[r2SCAN] HfTi2NiPd3As4 in Pm, no. 6: stiffness coefficient c46 = 2.2 GPa
[r2SCAN] Li4Pr3Ge4 in Immm: stiffness coefficient c44 = 34.2 GPa, stiffness coefficient c55 = 51.3 GPa, stiffness coefficient c66 = 61.3 GPa
[r²SCAN+rVV10] TiTe5 in Cm: stiffness coefficient c44 = 11.5 GPa, stiffness coefficient c55 = 4.5 GPa, stiffness coefficient c66 = 32.9 GPa, stiffness coefficient c15 = 0.4 GPa, stiffness coefficient c25 = -0.7 GPa, stiffness coefficient c35 = 0.9 GPa
[r2SCAN] scandium niobate in I4_1/a, no. 88 (remark: elastically unstable): stiffness coefficient c16 = 42.8 GPa